According to HSE06, Ga4FeMn3Co8 (space group #221) has a theoretical band gap of 0.00 eV.

According to HSE06, Cu9O20P4H2 (space group #2) has a theoretical least direct gap of 3.68 eV.

At the r2SCAN+rVV10 level, Fd-3m PrPt2(110) on Fm-3m TaN(100) shows a work of separation of 2.19 J/m², a shortest distance across of 2.25 Å and a contact potential of 0.453 eV.

According to HSE06, the Zr(Sc)–N(O) pair in cubic Sc2O3 (space group #206) has a metastable transition level above valence band (+4/+3) of 0.77 eV, a metastable transition level below conduction band (+4/+3) of 4.93 eV, a metastable transition level above valence band (0/-1) of 5.53 eV, a metastable transition level below conduction band (0/-1) of 0.17 eV, a metastable transition level above valence band (-1/-2) of 5.42 eV and a metastable transition level below conduction band (-1/-2) of 0.27 eV.

According to r2SCAN, ZnPtIrZr (space group #119) has a theoretical band gap with spin-orbit coupling of 0.00 eV.

According to PBEsol+SOC, Sn2Al2Sr3 (space group #71) has a plasma energy of 2.3 eV, a root mean square Fermi speed of 0.47 ×10⁶ m/s, a coupling weighted logarithmic mean phonon energy of 13 meV, a coupling weighted root mean square phonon energy of 16 meV, a lambda times mean square phonon energy of 69 meV² and a phonon energy below which half of lambda lies of 12 meV.

According to r2SCAN+rVV10 with HSE06 band edges, the point defect v(Hg) in Cd2HgTe2Se (space group #36) has an emission width at 300 K (hole capture at charge -1) of 0.23 eV.

At the r2SCAN level, In2Zn2F7 (space group #12) shows a field gradient Vzz (Zn) of 2.13 ×10²¹ V/m², a field gradient's asymmetry (Zn) of 0.03, a quadrupole coupling size (Zn) of 6.29 MHz, a highest NQR line (Zn) of 1.89 MHz, a field gradient Vzz (In) of -15.0 ×10²¹ V/m² and a field gradient's asymmetry (In) of 0.30.